Calculated properties

amorphous Sb54Ge7Te25Se14 by r2SCAN+rVV10 (remark: a learned potential made the glass) → density 5.83 g/cm³
hexagonal lanthanum oxysulphide by r2SCAN → density 5.72 g/cm³, energy above competing phases -120 meV/atom, cohesive energy 6.76 eV/atom [experimental value: density = 5.77 g/cm³]
Mg₂Ru₃O₈ (C2/m, #12) by r2SCAN+U → density 5.34 g/cm³, energy above competing phases 98 meV/atom
Sc3NbN4 (P-3m1) by r2SCAN → density 5.28 g/cm³, energy above competing phases 173 meV/atom, cohesive energy 6.56 eV/atom, states at Fermi level 0.20 per eV per atom
Ba2ZrMoO6 (P4/mmm) by HSE06 → density 6.61 g/cm³, energy above competing phases 11 meV/atom
LaIr₂Al₂B (P4/mmm, #123) by r2SCAN → density 9.661 g/cm³, mean distance to the nearest neighbour 2.396 Å, lattice constant a 4.162 Å, lattice constant c 5.837 Å, mean distance from the Ir site to its 2 nearest neighbours 2.081 Å
UFe₂B₆ (Immm, #71) by r2SCAN → density 8.65 g/cm³
AuS (C2/c) by r2SCAN → density 9.37 g/cm³
amorphous iron-tantalum-boron (57 at.% Fe, 20 at.% Ta and 23 at.% B) by r2SCAN (remark: a learned potential made the glass) → density 10.157 g/cm³, formation energy -0.007 eV/atom
melt-quenched amorphous ITZO (Sn:In:Zn = 52:38:10) by r2SCAN+rVV10 (remark: a learned potential made the glass) → density 6.64 g/cm³
Er₂MnIr₃ (P6₃/mmc, #194) by r2SCAN → density 15.38 g/cm³, energy above competing phases -39 meV/atom, states at Fermi level 0.64 per eV per atom
HfNbRu₂ (Fm3̄m, #225) by r2SCAN → density 12.1 g/cm³
La₆WO₁₂ (R3̄, #148) by r2SCAN → density 6.60 g/cm³, energy above competing phases -15 meV/atom, cohesive energy 6.95 eV/atom
amorphous cobalt-phosphorus (89 at.% Co and 11 at.% P) by r2SCAN (remark: a learned potential made the glass; some cells are partly ordered) → density 8.48 g/cm³
melt-quenched amorphous IGTO (Sn:Ga:In = 48:35:17) by r2SCAN+rVV10 (remark: a learned potential made the glass) → density 6.212 g/cm³, Young's modulus 127 GPa, mean coordination of the cations 5.45, mean bond length 2.028 Å, formation energy -1.83 eV/atom
SrNi₃B₃ (C2/m, #12) by r2SCAN → density 5.41 g/cm³, energy above competing phases 77 meV/atom, cohesive energy 5.22 eV/atom, states at Fermi level 0.27 per eV per atom
BaGeO₂(SO₄) (P1̄, #2) by r2SCAN+rVV10 → density 4.33 g/cm³, energy above competing phases 76 meV/atom, cohesive energy 5.17 eV/atom
MnFeAs (F4̄3m, #216) by r2SCAN → density 6.95 g/cm³, energy above competing phases 216 meV/atom, cohesive energy 3.67 eV/atom, states at Fermi level 0.19 per eV per atom
PtPb₂ (Fm3̄m, #225) by r2SCAN → density 13.13 g/cm³, energy above competing phases 8 meV/atom, cohesive energy 4.00 eV/atom, states at Fermi level 0.45 per eV per atom
Bi₂MgMnO₆ (R3, #146) by r2SCAN+U → density 8.24 g/cm³, energy above competing phases 11 meV/atom
Y7V8O24 (Cm) by r2SCAN → density 5.37 g/cm³, energy above competing phases 18 meV/atom, cohesive energy 6.69 eV/atom
MgAl₂GeN₄ (Pmn2₁, #31) by r2SCAN → density 3.89 g/cm³, energy above competing phases 5 meV/atom, cohesive energy 5.17 eV/atom
La₂Cu₄AgAl₃ (P4̄m2, #115) by r2SCAN → density 6.30 g/cm³
melt-quenched amorphous tungsten-iron-phosphorus-nitrogen (64 at.% W, 18 at.% Fe, 11 at.% P and 7 at.% N) by r2SCAN (remark: a learned potential made the glass; some cells are partly ordered) → density 15.3 g/cm³